Computed values

Crystal, Symmetry, System, Method, Remark, Result
tetragonal La2 Ni3 Pt1 Sb4, P-4m2, -, r²SCAN, -, unscreened plasma energy of free electrons 3.70 eV; least unscreened plasma energy over polarisations 3.12 eV; lowest plasmon 14.79 eV; sunlight absorbed by an opaque piece 46 %; daylight through a 10 nm film 30 %; width of hyperbolic range 0.00 eV
rhombohedral Ca1 Pb1 Te2, R-3m, -, PET-OMAD-S (machine-learned potential), -, shear modulus (Hill average) 21.34 GPa; Young's modulus (Hill average) 53.19 GPa; elastic constant C11 62.07 GPa; elastic constant C12 17.32 GPa; elastic constant C13 25.95 GPa; elastic constant C33 51.48 GPa
Bi2ZrO5, Cmc21, -, r²SCAN, -, transverse speed of sound in a polycrystal 2.056 km/s; elastic Debye temperature 262.4 K
monoclinic Cd1 Cu2 S2 Se2 Sn1, C2, "missing tin atom (v_Sn), at the allowed chemical potentials that minimize its formation energy", r2SCAN with HSE06 band edges, further charges may be stable, formation energy with Fermi level in mid gap 3.03 eV